Computed values

Ruddlesden-Popper SrSm2Al2O7 (at 300 K) was studied in r2SCAN meta-GGA, where its cubic-to-harmonic force ratio in percent at classical thermal displacements equals 11, its percentage share of four-phonon interactions in the scattering of heat-conducting phonons equals 15 and its 100 × κC/(κP + κC) equals 10. Within r2SCAN+rVV10 shifted to the HSE06 gap, C3HI2NS [P2_1/c, monoclinic] is found to have a direct-transition absorption onset at α = 1 × 10⁴ cm⁻¹ of 3.95 eV, a computed offset of the absorption onset above the band gap of 0.13 eV, a direct-transition absorption onset at α = 10 × 10⁴ cm⁻¹ of 4.11 eV, an α_dir(589 nm) of 0.00 per μm and an ideal solar cell efficiency for a 0.5 μm thick absorber with direct absorption only of 0.0 %. Within r2SCAN meta-GGA, the (001) surface of dicobalt germanide (Co2Ge) [Pnma, orthorhombic] (outermost layer Co, subsurface Ge) is found to have a local magnetic moment of the topmost Co atoms of 1.78 μ_B. Within r2SCAN meta-GGA, LiCu2AsS4 [I-42m, tetragonal] is found to have a one-dimensional rms displacement of Li atoms at 298 K of 0.147 Å, a one-dimensional rms displacement of Cu atoms at 298 K of 0.126 Å, a one-dimensional rms displacement of As atoms at 298 K of 0.088 Å and a one-dimensional rms displacement of S atoms at 298 K of 0.102 Å. Within r2SCAN meta-GGA, Ca2Au3ZnSn4 [P-4m2, tetragonal] is found to have an abs. cross section per particle volume (small sphere in water, 400–700 nm) of 14 μm²/μm³ and an abs. cross section per particle volume (small sphere in water, 700–1350 nm) of 6.2 μm²/μm³. Within r2SCAN meta-GGA, RbAgHfS3 [P2_1/m, monoclinic] is found to have a me* (DOS) of 1.4 mₑ, a conduction band effective density of states Nc at 300 K of 4.4e+19 per cm³, an energy separation between the two lowest conduction bands of 0.27 eV, a hole effective mass mh* of 1.1 mₑ, a DOS effective mass m*_DOS (holes) of 2.1 mₑ and a hole effective density of states (Nv) at 300 K of 7.7e+19 per cm³. Within r2SCAN meta-GGA, half-Heusler TiPdSn (at 600 K) is found to have a median free path of the heat carriers of 43 nm, a median phonon group velocity (heat-carrying modes) of 2.5 km s⁻¹ and a median τph (heat carriers) of 14 ps. Within GGA-PBEsol, Cr2HfVN4 [R3m] (remark: doubtful) is found to have a second-order elastic constant C13 of 196.7 GPa, a second-order elastic constant C33 of 382.3 GPa, a second-order elastic constant C44 of 184.9 GPa, a largest local spin magnetic moment μ_spin of 1.946 μ_B, a Poisson's ratio (Voigt–Reuss–Hill average) of 0.280 and a polycrystalline longitudinal sound velocity of 7.124 km s⁻¹.